First-principles data

Al2SbAs (space group P3m1) was studied in PET-OMat-S (machine-learned potential), where its volume of the conventional unit cell equals 107.2 Å³ and its number of formula units Z equals 1.

Li9Ge2B (space group P6/mmm) was studied in r²SCAN, where its volume of the conventional unit cell equals 164.2 Å³, its number of atoms in the cell equals 12 and its volume per atom equals 13.68 Å³.

SrGa3 (space group R-3m) was studied in vdW-DF-cx, where its volume of the conventional unit cell (hexagonal axes, 12 atoms) equals 283.8 Å³.

ZrNbSi (space group I4/mmm) was studied in GGA-PBE, where its volume of the conventional unit cell (Z = 4) equals 218.2 Å³.

Within r²SCAN, LaPtAl (space group I41md) is found to have a volume of the conventional unit cell of 285.6 Å³ and a number of formula units Z of 4.

Ti5Au2Al (space group I4/mmm) was studied in r²SCAN, where its volume of the conventional unit cell equals 268.5 Å³ and its number of formula units Z equals 2.

Mg3CdZn2Te6 (space group Cm) was studied in MACE-MPA-0 (machine-learned potential), where its volume of the conventional unit cell equals 800.5 Å³, its number of formula units Z equals 2 and its volume per atom equals 33.35 Å³.

Pb2MnO4 (space group P-421c) was studied in GGA-PBE, where its volume of the conventional unit cell (Z = 8) equals 887.6 Å³.

LiNb2Se4 (space group P-3m1) was studied in r2SCAN+D4, where its volume of the conventional unit cell equals 138.9 Å³ and its number of formula units Z equals 1.

Within PBE+U, K3Mn6O13 (space group C2/m) is found to have a volume of the conventional unit cell of 528.9 Å³ and a number of formula units Z of 2.

Within r2SCAN+rVV10, KPb2YI8 (space group P2/m) is found to have a volume of the conventional unit cell (Z = 1) of 526.0 Å³ and a volume per atom of 43.83 Å³.

Within r2SCAN+U, FeMoBr6 (space group P-31m) is found to have a volume of the conventional unit cell of 254.5 Å³, a number of atoms in the cell of 8 and a volume per atom of 31.81 Å³.

Within LDA, GeTiCSn (space group R3m) is found to have a volume of the conventional unit cell (hexagonal axes, 12 atoms) of 219.9 Å³.

Ag3Sb2F18 (space group P21/c) was studied in r2SCAN+rVV10, where its volume of the conventional unit cell equals 619.6 Å³ and its number of formula units Z equals 2.

InBNAs (space group R3m) was studied in PET-OMat-S (machine-learned potential), where its volume of the conventional unit cell (hexagonal axes) equals 183.1 Å³ and its number of formula units Z equals 3.

Within r2SCAN+rVV10, K4Li2Hg2S5 (space group Fmm2) is found to have a volume of the conventional unit cell of 1374 Å³, a number of formula units Z of 4 and a volume per atom of 26.42 Å³.

Within r²SCAN, SnHg3Mg4S6Te2 (space group I4mm) is found to have a volume of the conventional unit cell (32 atoms) of 752.6 Å³.

Within r²SCAN, Eu3Ga5 (space group Cmcm) is found to have a volume of the conventional unit cell (32 atoms) of 744.6 Å³.

IrSn2 (space group Fm-3m) was studied in PET-OMat-S (machine-learned potential), where its volume of the conventional unit cell equals 266.1 Å³ and its number of formula units Z equals 4.

W2N (space group Pmmn) was studied in mBEEF, where its volume of the conventional unit cell equals 70.95 Å³ and its number of formula units Z equals 2.

ZnSn2GeO4 (space group Cm) was studied in GGA-PBE, where its volume of the conventional unit cell equals 273.6 Å³ and its number of atoms in the cell equals 16.

Within r²SCAN, YIr4B4 (space group P42/n) is found to have a volume of the conventional unit cell of 229.0 Å³ and a number of formula units Z of 2.

Within r²SCAN, Bi4Ta2O11 (space group P-1) is found to have a volume of the conventional unit cell of 495.1 Å³ and a number of formula units Z of 2.

Within r²SCAN, PbMoF6 (space group Fm-3m) is found to have a volume of the conventional unit cell of 685.0 Å³ and a number of atoms in the cell of 32.